First-principles data

thallium zinc scandium selenide TlZnScSe3 in Cmcm, #63 / HSE06 / formation energy E_f of the most favorable swap defect between two different elements: 1.42 eV
Y-Co-Ga compound Y2Co2Ga in Immm, #71, elements: metals / r2SCAN / formation energy E_f of the most favorable swap defect between two different elements: 0.16 eV